First-principles data

Task: estimate the r2SCAN+rVV10 result for PdCrSe3 [P-31m, no. 162].
Answer: calculated density 6.59 g/cm^3, energy above the convex hull of competing phases 91 meV/atom, E_coh per atom 3.76 eV/atom and D(EF) 0.52 per eV per atom

As measured, HgSe (F-43m) has a density of 8.25 g/cm³ (300 K).
Q: What does r2SCAN+D4 give for wurtzite mercury(II) selenide?
A: The calculated density is 7.94 g/cm^3 and the D(EF) is 0.006 per eV per atom.

Task: estimate the r2SCAN result for CsCl-type ScPt.
Answer: calculated density 11.25 g/cm^3, energy above the convex hull of competing phases 15 meV/atom, E_coh per atom 6.15 eV/atom and D(EF) 0.54 per eV per atom

Task: estimate the r2SCAN+rVV10 result for amorphous Zn35In27Sn24Al14 oxide (remark: a learned potential made the glass).
Answer: mass density (ρ) 5.981 g/cm^3, Young's modulus 112.623 GPa, mean cation coordination number 5.049, mean nearest-neighbour bond distance 2.039 Å and formation energy per atom -1.916 eV/atom